Sr2NiO3 (Immm) / PBEsol / volume per atom: 13.8 Å^3/atom